DFT results

| Compound | Symmetry | Case | Functional | Remark | Result | measured |
|---|---|---|---|---|---|---|
| LiFe(SeO3)2 | I-42d | - | a study of an altermagnet's splitting in HSE06 (with r2SCAN+U's k-mesh correction) | from a coarse k-mesh | mean altermagnetic splitting in HSE06 0.015 eV | - |
| Al3InAs4 | P-43m | - | WC | - | theoretical band gap 1.31 eV | - |
| TlNaCs2F6 | Fm-3m | - | an optimally tuned hybrid with spin-orbit coupling | - | theoretical band gap 8.02 eV | - |
| FeMnK3S4 | P1 | - | HSE06 | - | theoretical least direct gap 2.66 eV; density 2.26 g/cm³ | - |
| ThC2 (thorium dicarbide) | P3121 | - | PBEsol | - | formation energy -0.23 eV per atom | ThC2 (monoclinic, C2/c): formation enthalpy -117.2 kJ/mol (298 K) |
| Rh3Sc2Ge5 | Cmc21 | - | r2SCAN | - | density 7.70 g/cm³; energy above competing phases 43 meV/atom; cohesive energy 5.10 eV/atom; states at Fermi level 0.35 per eV per atom | - |
| zinc-blende mercury(II) telluride | - | - | r2SCAN | - | lattice constant a 6.578 Å; density 7.660 g/cm³; mean distance to the nearest neighbour 2.848 Å; shortest distance from Hg to its first shell of neighbours 2.848 Å; longest distance from Hg to its first shell of neighbours 2.848 Å | a = 6.461 Å (zinc-blende), density 8.2 g/cm³ (300 K) |
| CsAlTiO4 | F-43m | - | r2SCAN | - | theoretical gap's slope with the logarithm of the volume -4.73 eV; gap's slope with pressure 48.4 meV per GPa | - |
| MgIn2Se4 | R-3m | sheet, 1 layer | vdW-DF-cx | - | cleavage energy 0.29 J/m² | - |
| BaNiF5 | Immm | - | r2SCAN+U | - | density 5.13 g/cm³; energy above competing phases 31 meV/atom | - |
| PtSnS2Se2 | Pm | ultrathin sheet, layer count 3 | LDA | doubtful: it includes the strain energy of another functional's geometry | cleavage energy 0.29 J/m² | - |
| tin in Al36Ga12N48 | - | - | HSE (32% exact exchange) | - | energy over the unstrained binaries 8 meV per cation | - |
| B2AsBi | P-4m2 | - | rSCAN | - | formation energy 0.47 eV per atom | - |
| NaBaCoH6 | F-43m | - | r2SCAN | - | static dielectric constant 9.3 | - |
| Zn2MgO3 | Cmc21 | - | a calculation of effective masses (r2SCAN on HSE06's structure, without spin-orbit coupling) | - | mean hole mass 2.94 mₑ; density-of-states mass of the electrons 0.28 mₑ; electron mass in the lightest direction 0.28 mₑ; electron mass in the heaviest direction 0.29 mₑ; electrons' distance to the next band at their edge 4.56 eV; density-of-states mass of the holes 3.89 mₑ | - |
| cubic Laves phase Ni2Ca | - | - | LDA | - | density of states within about 0.2 eV of the Fermi level 0.853 states/eV per atom | - |